DFT results

formula & symmetry & theory & enthalpy of formation [eV per atom] \\
\hline
Cs2B2S3O13 & P21/c & r2SCAN+rVV10 & -1.96 \\